Computed values

Task: estimate the r2SCAN result for Al₂SiB₂ (Pnma).
Answer: bulk elastic modulus 136 GPa

Task: estimate the PBE0-1/3 result for CaTl₂SnSe₄ (I4̄2m).
Answer: lowest ω_opt(Γ) (< 0 if imaginary) 21.39 cm-1

Task: estimate the r2SCAN result for Sr3Pt7Al2 (R-3m).
Answer: occupation n_5d per Pt atom 9.2, barycentre of the filled part of the Pt 5d band referenced to the Fermi energy -3.34 eV, occupation n_3p per Al atom 2.2 and barycentre of the filled part of the Al 3p band referenced to the Fermi energy -4.24 eV

Task: estimate the HSE06 result for Np2PuO6 (Immm).
Answer: calculated smallest direct gap 2.31 eV

Q: What does r2SCAN give for TiTaSi (Fmmm)?
A: The calculated band gap is 0.00 eV.

Q: What does r²SCAN+rVV10 give for ZnGa₂Te₄ (zinc gallium telluride) (I4̄2m) (remark: without LO-TO splitting)?
A: The ω_max(Γ) is 231 cm-1.

Q: What does r²SCAN with HSE06 band edges give for a substitutional Co impurity at the Cu site (CoCu) in chalcopyrite copper gallium sulfide?
A: The luminescence band width at 300 K for capture of an electron by the defect with charge +1 is 0.26 eV.

Task: estimate the HSE06 result for Ba₄SbAs (P4/mmm).
Answer: lowest ω_opt(Γ) (< 0 if imaginary) 40.19 cm-1

Task: estimate the r2SCAN result for the CsSrBiBr₆ (112̄0) surface (P312) (3.8-Å-thick slab).
Answer: surface energy 0.19 J/m²

Task: estimate the r²SCAN+U result for Ba₂TiTaO₆ (Immm).
Answer: occupation n_5p per Ba atom 5.9, mean energy of the filled barium 5p states measured from the valence band edge -12.81 eV, occupation n_3d per Ti atom 2.1, mean energy of the filled titanium 3d states measured from the valence band edge -3.36 eV, occupation n_5d per Ta atom 2.4 and mean energy of the filled tantalum 5d states measured from the valence band edge -5.83 eV

Q: What does r2SCAN give for the W 4f core level of wolframite-type MgWO4 (P2/c) (reference: tungsten, in space group 229)?
A: The core-electron binding energy (CEBE) measured from the VB top is 32.92 eV, the XPS chemical shift is 1.52 eV, the initial-state contribution to the core-level shift is -0.14 eV and the BE shift due to core-hole screening is 1.66 eV.

Task: estimate the r2SCAN result for CsRbCeF₆ (P3̄1c).
Answer: shortest Ce–F distance 2.17 Å, shortest Rb–F distance 2.82 Å and shortest Cs–F distance 3.02 Å

Q: What does r2SCAN give for MoO₃ (molybdenum trioxide) (P6₃/m) (at 600 kelvin)?
A: The median speed of the phonons responsible for heat conduction along the hardest heat-flow direction is 1.9 km s⁻¹ and the median lifetime of heat-carrying phonons along the direction of lowest thermal conductivity is 12 ps.

Q: What does r2SCAN give for Hf3S4 (Cmmm)?
A: The calculated band gap with SOC is 0.00 eV.

Task: estimate the HSE06 + spin-orbit coupling result for n-type carriers in Bi₂S₃ (bismuth sulfide) (C2/m).
Answer: maximum power factor divided by relaxation time at 300 K 2.6 ×10¹⁰ W/(m K² s), maximum power factor divided by relaxation time at 600 K 7.4 ×10¹⁰ W/(m K² s) and maximum power factor divided by relaxation time at 900 K 13 ×10¹⁰ W/(m K² s)

Task: estimate the r²SCAN+rVV10 result for Mo₂GeSi₃ (P4mm).
Answer: density of electronic states g(E) within roughly 0.2 eV on either side of the Fermi level 0.075 states/eV per atom

Q: What does r²SCAN+rVV10 give for Sc₄Te₅S (C2/m)?
A: The Sc-projected mean phonon frequency is 179 cm-1, the Te-projected mean phonon frequency is 102 cm-1 and the S-projected mean phonon frequency is 198 cm-1.

Q: What does r²SCAN+rVV10 give for RbLiHgS₂ (I4̄m2)?
A: The Rb-site Vzz is 0.22 ×10²¹ V/m², the η of the EFG at Rb is 0.00, the unsigned quadrupole coupling constant (QCC) of Rb is 0.699 MHz, the highest Rb NQR frequency is 0.350 MHz, the Li-site Vzz is -0.041 ×10²¹ V/m² and the η of the EFG at Li is 0.00.

Q: What does r2SCAN give for SrAuGa₄ (Cmcm)?
A: The interband part of Im ε(ω) at a photon energy of 0.5 eV is 102, the interband part of Im ε(ω) at a photon energy of 0.75 eV is 70, the interband part of Im ε(ω) at a photon energy of 1 eV is 57, the interband part of Im ε(ω) at a photon energy of 1.25 eV is 50, the interband part of Im ε(ω) at a photon energy of 1.5 eV is 39 and the interband part of Im ε(ω) at a photon energy of 2 eV is 26.

Q: What does r²SCAN+rVV10 give for Cu₂HgSnTe₃S (Cm) (at 300 kelvin)?
A: The κL along a in a single 100 nm grain is 1.3 W/mK, the κL along b in a single 100 nm grain is 1.2 W/mK and the lattice thermal conductivity along the c axis within a single 100 nm grain is 0.91 W/mK.

Task: estimate the r2SCAN result for La8Au2C (C2/m).
Answer: cell volume per atom 32.3 Å³/atom

Task: estimate the r²SCAN+rVV10 with HSE06 band edges result for cubic cesium hexachloroplumbate(IV) (110) deposited on cubic copper(I) chloride (110).
Answer: valence band offset of Cs₂PbCl₆ with respect to CuCl -0.910 eV and conduction band offset of Cs₂PbCl₆ with respect to CuCl -0.850 eV

Q: What does r2SCAN give for Zr10AlSnSb4 (I422)?
A: The electronic DOS at the Fermi energy is 0.59 per eV per atom.

Q: What does PBEsol give for Sr₄CoAg₃ (R3̄m) (remark: not the ground state)?
A: The magnetization M is 0.05 μ_B/atom.